Calculations on HfTe (P-6m2) with r2SCAN meta-GGA yield a conventional cell volume (Z = 1) of 46.89 Å³.
With HSE06 hybrid DFT, we obtain for Cs5I4Br (I4/m) a conventional cell volume of 1157 Å³, a number of formula units Z of 2 and a volume per atom of 57.87 Å³.
With r2SCAN meta-GGA, we obtain for SnMgSi2O6 (C2/c) a conventional cell volume of 528.3 Å³ and a number of formula units Z of 4.
With r2SCAN meta-GGA, we obtain for Np2In5Bi (Pbam) a conventional cell volume (Z = 2) of 417.8 Å³.
With r2SCAN+rVV10, we obtain for NaAuSe (Pnma) a conventional cell volume of 297.2 Å³ and a number of atoms in the cell of 12.
With r2SCAN meta-GGA, we obtain for Sc2AgAl3 (P-6m2) a conventional cell volume (Z = 1) of 110.8 Å³.
Calculations on YSc4N5 (I4/mmm) with r2SCAN meta-GGA yield a conventional cell volume of 242.2 Å³ and a number of formula units Z of 2.
Calculations on GeSb2Te4 (I-4m2) with optB88-vdW yield a conventional cell volume (Z = 2) of 470.0 Å³.
With BEEF-vdW, we obtain for KGaSiS4 (I-4) a conventional cell volume of 362.6 Å³, a number of atoms in the cell of 14 and a volume per atom of 25.90 Å³.
Calculations on RuP4 (P21/c) with r2SCAN+rVV10 yield a conventional cell volume of 312.4 Å³ and a number of atoms in the cell of 20.
Calculations on Hg5S4Te (P3m1) with MACE-MPA-0 (machine-learned potential) yield a conventional cell volume of 581.3 Å³ and a number of atoms in the cell of 20.
With r2SCAN+rVV10, we obtain for CsPdCl3 (Pm-3m) a conventional cell volume of 123.0 Å³, a number of formula units Z of 1 and a volume per atom of 24.59 Å³.
With HSE06 hybrid DFT, we obtain for TiCo (Pnma) a conventional cell volume (8 atoms) of 103.2 Å³ and a volume per atom of 12.91 Å³.
Calculations on Nb12RhAu3 (Pmmm) with r2SCAN meta-GGA yield a conventional cell volume (Z = 1) of 281.3 Å³.
Calculations on KV3O7 (C2/m) with r2SCAN+U yield a conventional cell volume of 571.1 Å³, a number of formula units Z of 4 and a volume per atom of 12.98 Å³.
With WC, we obtain for ScAlSn (Cmcm) a conventional cell volume (Z = 4) of 249.0 Å³.